Computed values

We ran r2SCAN meta-GGA on Rb3NaRu2O8 (P-3m1) (species: O2) and found that its energy to give off O2 is 2.32 eV per molecule and its mass that the first step gives off as O2 is 1.8 %.